Formula  Space group  Theory  Remark  Mean electron mass [electron masses]
monoclinic MgZnO2  Cm, no. 8  PBEsol+D3  -  0.26
GdCuOTe  P4/nmm  r²SCAN  -  1.60
monoclinic Cs2Rb3LiF6  C2, no. 5  GGA-PBEsol  -  0.54
orthorhombic Sr5Sn2P6  Pbam, no. 55  r2SCAN+rVV10  -  0.18
monoclinic Li4ZrRuO6  C2, no. 5  r²SCAN  -  5.20
monoclinic Bi14O16(SO2)(SO4)4  C2, no. 5  r²SCAN  -  1.20
C10H14Br2ClN  P-1  r2SCAN+rVV10  -  4.50
tetragonal BaCa3H4N4  I4mm, no. 107  r²SCAN  -  0.35
triclinic Cu4Ge2SeS5  P1, no. 1  TM  doubtful: the gap is so narrow that the bands may be inverted  0.08
trigonal B4P2AsSb  P3m1, no. 156  r²SCAN  doubtful: the gap is so narrow that the bands may be inverted  0.36
cubic Ba2CoTeO6  Fm-3m, no. 225  r2SCAN+U  -  0.32
hexagonal Sr2CuZn2P3  P63/mmc, no. 194  r²SCAN  -  0.56
rhombohedral ZrHSeBr  R3m, no. 160  r2SCAN+rVV10  -  0.98
triclinic LiWCl6  P1, no. 1  r2SCAN+U+rVV10  -  6.70